Computed values

[GGA-PBE] Au5NiNd3 in R-3, no. 148 (remark: 4f levels left out): calculated E_CBM − E_VBM over the mesh k-points only (may exceed the true E_g, taken as 0 if below 0.1 eV) = 0.00 eV
[r2SCAN with spin-orbit coupling] Cs2NaLaAs2 in Ibam: valence-band-edge spin splitting calculated with r²SCAN = 0.000 meV, r2SCAN Rashba coefficient α_R at the valence band maximum = 0.00 eV Å, r²SCAN spin-splitting energy ΔE at the CBM = 0.000 meV, α_R (CBM, r2SCAN) = 0.00 eV Å, ΔE_valley (VBM, r2SCAN) = 0.000 meV
[PBEsol, quasi-harmonic to first order] tetraberyllium boride in P4/nmm, no. 129: average α_L (PBEsol, 300–1000 K) = 13.6 ppm/°C, α_L (directional mean, 300 K, PBEsol) = 9.8 ppm/°C, PBEsol Grüneisen parameter γ at room temperature = 1.21
[r2SCAN+U fit to orders, mean field] VCsF3 in P63/mmc, no. 194, transition: Néel: mean-field Néel temperature T_N from energy mapping = 629 K